DFT results

Formula, Symmetry, System, Method, Remark, Formation energy (E_F = E_g/2) [eV]
GaAl3N4, "Cm, #8", "V(N), site 2a at 0.44 0 0.76, in the growth that favours it most", r2SCAN with HSE06 band edges, -, 2.37
MgZnS2, "P-4m2, #115", "Li(Mg), in the growth that favours it most", r2SCAN with HSE06 band edges, -, 0.07
Ba3MgNb2O9, "P-3m1, #164", "K(Ba), site 2d at 1/3 2/3 0.33, in the growth that favours it most", r2SCAN with HSE06 band edges, -, -0.15
Cs2Ni3S4, "P63/mmc, #194", "Cl(S), site 4e at 0 0 0.15, in the growth that favours it most", r2SCAN+rVV10 with HSE06 band edges, further charges may be stable, 1.98
SrCa2BiN, "P4/mmm, #123", "Bi(N), in the growth that favours it most", r2SCAN+rVV10 with HSE06 band edges, -, 4.59
CdBeS2, "I-42d, #122", "Cd(S), in the growth that favours it most", r2SCAN with HSE06 band edges, -, 2.38
tetragonal double perovskite Ba2YTaO6, -, "V(Y), in the growth that favours it most", r2SCAN with HSE06 band edges, further charges may be stable, 0.38
Zn2TaN3, Cmc21, "Li on Zn's site, in equilibrium with the phases into which the crystal would decompose", r2SCAN with HSE06 band edges, further charges may be stable, 1.28
Cu2Ga2TeS3, C2, "Ga on Cu's site, in the growth that favours it most", r2SCAN with HSE06 band edges, further charges may be stable, 1.38
Zn3BeO4, Pmn21, "interstitial H, in the growth that favours it most", r2SCAN with HSE06 band edges, -, 0.89
Mg4Sb2O9, P-3c1, "Sb on Mg's site, site 4d at 1/3 2/3 0.02, in the growth that favours it most", r2SCAN with HSE06 band edges, further charges may be stable, 0.31
gamma-Ca2SiO4, "Pnma, #62", "Li(Ca), site 4a at 0 0 0, in the growth that favours it most", r2SCAN with HSE06 band edges, further charges may be stable, 0.18
Cd3ZnTe4, "I-42m, #121", "Te(Zn), in the growth that favours it most", r2SCAN+rVV10 with HSE06 band edges, further charges may be stable, 1.57
Aurivillius-phase SrBi2Ta2O9, Cmc21, "O vacancy, site 4a at 0 0.21 0.48, in the growth that favours it most", r2SCAN with HSE06 band edges, further charges may be stable, -0.01
Ca5Ga6O14, "Cmc21, #36", "V(Ga), site 8b at 0.24 0.1 0.27, in the growth that favours it most", r2SCAN with HSE06 band edges, -, 4.26
Mg2TeSe, "I-42d, #122", "F(Te), in the growth that favours it most", r2SCAN+rVV10 with HSE06 band edges, -, 1.34